Calculations on NaCd2GaSe4 (I-4) with PET-OMat-S (machine-learned potential) yield a B0 of 38 GPa. With r2SCAN+D3(BJ)-ATM, we obtain for NaPtPS2O2 (Ima2) a volume of 22 Å3/atom. With r2SCAN+rVV10, we obtain for non-crystalline indium gallium oxide (Ga/(In+Ga) = 0.25) (remark: a learned potential made the glass; this method failed its lab check; its conductivities tend to be low) an Allen-Feldman thermal conductivity at 100 K of 0.451 W/mK, an Allen-Feldman thermal conductivity at 150 K of 0.590 W/mK, an Allen-Feldman thermal conductivity at 200 K of 0.685 W/mK, an Allen-Feldman thermal conductivity at 250 K of 0.750 W/mK, an Allen-Feldman thermal conductivity at 400 K of 0.848 W/mK and an Allen-Feldman thermal conductivity at 500 K of 0.876 W/mK. With r2SCAN meta-GGA, we obtain for TaNi2Rh (Amm2) a N(EF) with SOC of 0.30 per eV per atom and a cohesive energy with SOC of 5.92 eV atom⁻¹. With r2SCAN with HSE06 band edges, we obtain for a Cl-on-S substitution (Cl_S) in B3 beryllium sulfide (in the growth regime where the defect forms most readily) a formation energy E_f of the defect with charge +1 for a Fermi level at the top of the valence band of -1.45 eV, a formation energy E_f of the defect with charge 0 for a Fermi level at the top of the valence band of 2.54 eV and a formation energy E_f of the defect with charge -1 for a Fermi level at the top of the valence band of 6.67 eV. With r2SCAN meta-GGA, we obtain for Sc5Ag2 (Ibam) a ⟨q_Bader⟩(Sc) of 1.18 e and a ⟨q_Bader⟩(Ag) of -2.96 e. With HSE06 hybrid DFT, we obtain for Sr4MgRe2O12 (R-3m) a calculated energy band gap of 3.2 eV. Calculations on Ta2ZrN3 (P6_3/mmc) with PET-MAD-S 1.6 (machine-learned potential) yield a min. optical phonon freq. at Γ (imag. as negative) of 64.70 cm-1.